{"compound": "orthorhombic ZnCrTe2 (zinc chromium telluride)", "space_group": "Pmmm", "method": "MACE-MPA-0 (machine-learned potential)", "remark": "not the ground state", "cell volume (Z = 1) [Å³]": 95.66}
{"compound": "Ni5Ge", "space_group": "Cmme", "method": "r2SCAN", "cell volume (24 atoms) [Å³]": 261.1}
{"compound": "orthorhombic TlCdBr3 (thallium cadmium bromide)", "space_group": "Pnma", "method": "PET-OMAD-S (machine-learned potential)", "cell volume [Å³]": 581.9, "number of formula units Z": 4, "volume per atom [Å³]": 29.09}
{"compound": "monoclinic HfNbZrTiO8", "space_group": "Pm", "method": "PBEsol", "cell volume (Z = 1) [Å³]": 130.8}
{"compound": "tetragonal Na2GaAlO4 (sodium gallium aluminum oxide)", "space_group": "I-4", "method": "r2SCAN+D3(BJ)", "cell volume (16 atoms) [Å³]": 196.3, "volume per atom [Å³]": 12.27}
{"compound": "monoclinic Pb2ZrSnO6 (lead zirconium tin oxide)", "space_group": "Pm", "method": "SevenNet-l3i5 (machine-learned potential)", "cell volume [Å³]": 148.1, "number of atoms in the cell": 10, "volume per atom [Å³]": 14.81}
{"compound": "LiCuGa2Se4", "space_group": "I-42m", "method": "r2SCAN+D3(BJ)-ATM", "cell volume (Z = 2) [Å³]": 351.7}
{"compound": "ZnCu", "space_group": "Pmma", "method": "LDA", "cell volume [Å³]": 47.63, "number of formula units Z": 2}
{"compound": "RbAuNpSe3", "space_group": "Cmcm", "method": "r2SCAN+rVV10", "cell volume (24 atoms) [Å³]": 668.2}
{"compound": "hexagonal Hf2SiN", "space_group": "P63/mmc", "method": "MACE-MPA-0 (machine-learned potential)", "cell volume (8 atoms) [Å³]": 120.1, "volume per atom [Å³]": 15.01}
{"compound": "tetragonal In8GaSn5 intermetallic", "space_group": "I-4", "method": "r2SCAN", "cell volume (Z = 2) [Å³]": 766.6}
{"compound": "fcc Al", "method": "RPBE", "cell volume (4 atoms) [Å³]": 66.32, "volume per atom [Å³]": 16.58}
{"compound": "trigonal HgTe (mercury telluride)", "space_group": "P3221", "method": "rev-vdW-DF2", "cell volume [Å³]": 192.9, "number of formula units Z": 3, "volume per atom [Å³]": 32.15}
{"compound": "tetragonal Ag2CuSbTe4", "space_group": "I-42m", "method": "r2SCAN+rVV10", "cell volume [Å³]": 491.4, "number of formula units Z": 2}
{"compound": "triclinic Hg4O2BrF", "space_group": "P-1", "method": "r2SCAN+D4", "cell volume [Å³]": 319.2, "number of formula units Z": 2}
{"compound": "SrPd5Ga2", "space_group": "Immm", "method": "r2SCAN", "cell volume (Z = 2) [Å³]": 285.9, "volume per atom [Å³]": 17.87}
{"compound": "monoclinic ZrSiO4", "space_group": "P21/c", "method": "r2SCAN", "cell volume [Å³]": 120.6, "number of formula units Z": 2}
{"compound": "γ-InSe", "space_group": "R3m", "method": "MACE-MPA-0+D3(BJ) (machine-learned potential)", "cell volume (hexagonal axes) [Å³]": 362.2, "number of formula units Z": 6}
{"compound": "cubic Pb2CrReO6 (lead chromium rhenium oxide)", "space_group": "Fm-3m", "method": "PET-OMat-S (machine-learned potential)", "cell volume [Å³]": 507.4, "number of formula units Z": 4, "volume per atom [Å³]": 12.68}
{"compound": "monoclinic La2SbSe", "space_group": "C2/m", "method": "PET-OMat-S (machine-learned potential)", "cell volume [Å³]": 253.7, "number of formula units Z": 2}
{"compound": "orthorhombic Ta4VW intermetallic", "space_group": "Pmmm", "method": "GAM", "cell volume (Z = 2) [Å³]": 205.5}
{"compound": "orthorhombic BaSrTa2O7 (barium strontium tantalum oxide)", "space_group": "Immm", "method": "r2SCAN+rVV10", "cell volume (44 atoms) [Å³]": 628.3}
{"compound": "orthorhombic ZrSbSe", "space_group": "Immm", "method": "r2SCAN+rVV10", "cell volume [Å³]": 279.4, "number of formula units Z": 4}
{"compound": "NaLiBeGeSe4", "space_group": "I-4", "method": "r2SCAN", "cell volume [Å³]": 369.4, "number of atoms in the cell": 16}
{"compound": "ZrTaTi2Si4", "space_group": "Pmmm", "method": "PET-OMat-S (machine-learned potential)", "cell volume (8 atoms) [Å³]": 127.2}
{"compound": "C14 ScMn2", "method": "rVV10", "cell volume (Z = 4) [Å³]": 169.1}
{"compound": "hexagonal SnSe2 (tin selenide)", "space_group": "P6222", "method": "PBEsol", "cell volume (9 atoms) [Å³]": 379.9}
{"compound": "orthorhombic ZrTa5NiGe2 (zirconium tantalum nickel germanide)", "space_group": "Amm2", "method": "PET-OMat-S (machine-learned potential)", "cell volume [Å³]": 309.3, "number of atoms in the cell": 18, "volume per atom [Å³]": 17.18}
{"compound": "rhombohedral ordered TlI0.25Cl0.75", "space_group": "R3m", "method": "r2SCAN+rVV10", "cell volume (hexagonal axes, 24 atoms) [Å³]": 802.3, "volume per atom [Å³]": 33.43}
{"compound": "cubic Ca3SbBr3", "space_group": "Pm-3m", "method": "SevenNet-0 (machine-learned potential)", "cell volume (7 atoms) [Å³]": 232.5}
{"compound": "hexagonal Ti5Ta intermetallic", "space_group": "P-62m", "method": "EAM (force field)", "cell volume (Z = 1) [Å³]": 106.6}
{"compound": "tetragonal Sr4Ga2C (strontium gallium carbide)", "space_group": "I41/amd", "method": "r2SCAN", "cell volume [Å³]": 848.6, "number of atoms in the cell": 28}